First-principles data

compound	functional	remark	result
Rh2Si in contact with InAlP2(110)	r2SCAN with HSE06 band edges	this method failed a lab check: a barrier's change between two contacts on one III–V crystal; this method failed a lab check: a barrier's change between two nitrides or other such compounds on Si or Ge	Ec − EF at the interface 0.90 eV; EF − Ev at the interface 1.34 eV
Mo5Ge3(100)/Sr2Si(100) stack	r2SCAN+rVV10 with HSE06 band edges	this method failed a lab check: a barrier's change between two metals on one substrate	Ec − EF at the interface 0.223 eV; EF − Ev at the interface 0.569 eV
Co2Si in contact with O-terminated diamond(001)	r2SCAN with HSE06 band edges	this method failed its lab check	Ec − EF at the interface 2.57 eV; EF − Ev at the interface 2.72 eV
CuAu(101) on Sr-ended SrZrO3(010) (orthorhombic perovskite structure)	r2SCAN+rVV10 with HSE06 band edges	-	Ec − EF at the interface 3.07 eV
VSi2 in contact with Si(110), with segregated Ge	r2SCAN with HSE06 band edges	this method failed its lab check	Ec − EF at the interface 0.65 eV; EF − Ev at the interface 0.47 eV
P63/mmc Nb4AlC3(0001) on P21/c Ba3P14(011)	r2SCAN+rVV10 with HSE06 band edges	this method failed a lab check: a barrier's change between two metals on one substrate	Ec − EF at the interface 1.03 eV; EF − Ev at the interface 1.41 eV
Au(111)/Ba3V2O8(0001) stack	r2SCAN+rVV10 with HSE06 band edges	this method failed a lab check: a barrier's change between two metals on one substrate	Ec − EF at the interface 3.72 eV; EF − Ev at the interface 1.62 eV
Zr5Pb3 in contact with SiGe(110)	r2SCAN with HSE06 band edges	this method failed its lab check	Ec − EF at the interface 0.80 eV; EF − Ev at the interface 0.23 eV
Ni(001)/BaO(110) (rock salt type)	r2SCAN+rVV10 with HSE06 band edges	-	Ec − EF at the interface 0.72 eV
PtCoO2(0001)/rhombohedral Al2O3(01-12) stack, lattice match 3	r2SCAN+rVV10 with HSE06 band edges	this method failed a lab check: a barrier's change between two metals on one substrate	Ec − EF at the interface 4.63 eV; EF − Ev at the interface 3.56 eV
Sn(100)/LaScO3(100) (orthorhombic perovskite type)	r2SCAN+rVV10 with HSE06 band edges	-	Ec − EF at the interface 2.13 eV
NdS(100)/hexagonal CuI(10-10) stack	r2SCAN+rVV10 with HSE06 band edges	this method failed a lab check: a barrier's change between two metals on one substrate; 4f levels left out	Ec − EF at the interface 0.75 eV; EF − Ev at the interface 1.85 eV
P63/mmc AuSn(10-11) on I41/a ZrGeO4(112)	r2SCAN+rVV10 with HSE06 band edges	this method failed a lab check: a barrier's change between two metals on one substrate	Ec − EF at the interface 2.33 eV; EF − Ev at the interface 3.49 eV
YPd3(100)/CaH2(001) stack	r2SCAN+rVV10 with HSE06 band edges	this method failed a lab check: a barrier's change between two metals on one substrate	Ec − EF at the interface 1.37 eV; EF − Ev at the interface 2.76 eV
Os in contact with CdSe(000-1)	r2SCAN with HSE06 band edges	this method failed a lab check: a barrier's change between two contacts on one III–V crystal; this method failed a lab check: a barrier's change between two nitrides or other such compounds on Si or Ge	Ec − EF at the interface -0.209 eV; EF − Ev at the interface 1.62 eV
MgRh in contact with Ge(001)	r2SCAN with HSE06 band edges	this method failed its lab check	Ec − EF at the interface 0.56 eV; EF − Ev at the interface 0.10 eV